Calculated properties

We ran HSE06 on Hf1 Na3 Ni2 O6 (C2/m, monoclinic) and found that its calculated lowest direct bandgap is 0.49 eV.
We ran HSE06 on O6 Pb1 Sn1 Ti2 (P4/mmm, tetragonal) and found that its calculated lowest direct bandgap is 2.06 eV.
We ran HSE06 on Ba2Cd2O2SeS (P3m1) and found that its calculated lowest direct bandgap is 2.61 eV, its calculated Eg^SOC is 2.48 eV and its calculated SOC-corrected minimum direct gap is 2.48 eV.
When Mn5Ge3Br16 (Cm) is calculated with r2SCAN+U+rVV10, the calculated lowest direct bandgap is 3.24 eV.
We ran r²SCAN on Ge1 Te1 (Pnma, orthorhombic) and found that its calculated lowest direct bandgap is 0.65 eV.
When As1 Ga3 P2 (P63mc, hexagonal) is calculated with HSE06, the calculated lowest direct bandgap is 1.93 eV and the calculated Eg^SOC is 1.84 eV.
We ran HSE06 on Bi1 Mg1 O6 Sc2 (R3, rhombohedral) and found that its calculated lowest direct bandgap is 1.34 eV and its calculated Eg^SOC is 1.28 eV.
We ran HSE06 on B2 Cs2 O7 Sb2 (P-3m1, trigonal) and found that its calculated lowest direct bandgap is 4.43 eV, its calculated Eg^SOC is 4.18 eV and its calculated SOC-corrected minimum direct gap is 4.42 eV.
We ran HSE06 on Ca2 Cu1 P3 Zn2 (P63/mmc, hexagonal) and found that its calculated lowest direct bandgap is 1.28 eV and its calculated Eg^SOC is 0.86 eV.
We ran HSE06 on K1 P2 Rb1 Yb2 (P4mm, tetragonal) and found that its calculated lowest direct bandgap is 1.59 eV, its calculated Eg^SOC is 1.05 eV and its calculated SOC-corrected minimum direct gap is 1.09 eV.
We ran r²SCAN on BiRhSe (P213) and found that its calculated lowest direct bandgap is 0.80 eV and its calculated Eg^SOC is 0.32 eV.
When Ba11 In1 Sb9 (Iba2, orthorhombic) is calculated with HSE06, the calculated lowest direct bandgap is 1.35 eV, the calculated Eg^SOC is 1.13 eV and the calculated SOC-corrected minimum direct gap is 1.24 eV.
When C10H9ClO2 (P-1) is calculated with HSE06, the calculated lowest direct bandgap is 3.56 eV and the calculated Eg^SOC is 3.50 eV.
We ran HSE06 on Cd1 Li2 O4 Pb1 (I-42m, tetragonal) and found that its calculated lowest direct bandgap is 2.09 eV, its calculated Eg^SOC is 2.05 eV and its calculated SOC-corrected minimum direct gap is 2.10 eV.
We ran HSE06 on Au7 Ba4 F32 Sb1 (P1, triclinic) and found that its calculated lowest direct bandgap is 3.79 eV and its calculated Eg^SOC is 3.88 eV.
We ran HSE06 on Tl(NO3)3·3H2O (R-3, rhombohedral) and found that its calculated lowest direct bandgap is 4.16 eV, its calculated Eg^SOC is 4.17 eV and its calculated SOC-corrected minimum direct gap is 4.17 eV.
When CrPoI (P21/m) is calculated with HSE06, the calculated lowest direct bandgap is 1.35 eV.
We ran GW (G₀W₀@r2SCAN) on Ta2Co2AlSb (I-42d) and found that its calculated lowest direct bandgap is 1.22 eV, its quasiparticle residue at the top of the valence band is 0.74, its Z_CBM is 0.76, its calculated Eg^SOC is 1.16 eV and its calculated SOC-corrected minimum direct gap is 1.16 eV.
We ran HSE06 on Br4 F2 Ir1 Rb2 (I4/mmm, tetragonal) and found that its calculated lowest direct bandgap is 1.77 eV.
When Al2 N3 Na1 Zn1 (Pbca, orthorhombic) is calculated with r2SCAN+rVV10, the calculated lowest direct bandgap is 2.53 eV.
When Zn4O(SeO4)3 (F-43c) is calculated with HSE06, the calculated lowest direct bandgap is 5.54 eV, the calculated Eg^SOC is 5.48 eV, the crystallographic density Dx is 2.47 g cm⁻³ and the E_compound − E_competing phases is 14 meV/atom.
When K3 Np2 Pu1 S6 (C2/m, monoclinic) is calculated with HSE06, the calculated lowest direct bandgap is 1.64 eV.
When F7 K1 Mo1 (R3, rhombohedral) is calculated with HSE06, the calculated lowest direct bandgap is 5.33 eV.
We ran HSE06 on Al2 Be1 Mg1 N6 Si2 (P1, triclinic) and found that its calculated lowest direct bandgap is 6.25 eV.
When α-CdSO4 is calculated with HSE06, the calculated lowest direct bandgap is 5.45 eV.
We ran B3LYP on F2 S3 Sn1 Sr2 (Pnma, orthorhombic) (on the r2SCAN structure) and found that its calculated lowest direct bandgap is 3.52 eV.
We ran HSE06 on O6 Os1 Pb2 (P21/c, monoclinic) and found that its calculated lowest direct bandgap is 0.17 eV and its calculated Eg^SOC is 0.00 eV.
When C12H11NO6 (P-1, triclinic) is calculated with HSE06, the calculated lowest direct bandgap is 3.16 eV and the calculated Eg^SOC is 3.16 eV.
We ran HSE06 on MgCdZn2O4 (I-42m) and found that its calculated lowest direct bandgap is 2.48 eV.
When Co1 Mn2 O24 P6 Ti3 (P1, triclinic) is calculated with HSE06, the calculated lowest direct bandgap is 2.56 eV.
We ran r²SCAN on Ga1 In1 O7 Zn4 (P63/mmc, hexagonal) and found that its calculated lowest direct bandgap is 1.54 eV.
We ran HSE06 on F4 O1 V2 (C2/c, monoclinic) and found that its calculated lowest direct bandgap is 2.93 eV.